Crystal; Symmetry; System; Functional; E_form [eV/atom]; measured
Li6TiSi2O9; Cmc21; -; DFT-r2SCAN; -2.74; -
orthorhombic As₂O₅; -; -; DFT-r2SCAN; -1.21; formation enthalpy = -221.1 kcal/mol (298 K)
Sr2PdC3; P-3m1; -; DFT-r2SCAN; -0.27; -
BaF₇MgSc; Amm2; -; DFT-r2SCAN; -4.09; -
BaF₆LuNa; P312; -; DFT-r2SCAN; -3.96; -
SnSSe; P21/m; sheet, 1 layer; PET-OMAD-S+D3(BJ) (machine-learned potential); -0.34; -
Ca4Ni2CuC5; C2/m; -; DFT-r2SCAN; -0.23; -
Al₃MoO₆; R-3; -; r2SCAN+U; -3.01; -